Computed values

Crystal  Space group  Theory  States at the Fermi level per eV per atom of its element (Hf 5d)  States at the Fermi level per eV per atom of its element (Cr 3d)  States at the Fermi level per eV per atom of its element (Sb 5s)  States at the Fermi level per eV per atom of its element (Sb 5p)
CrHf₆Sb₂  P6̄2m  r²SCAN  0.60  0.63  0.004  0.070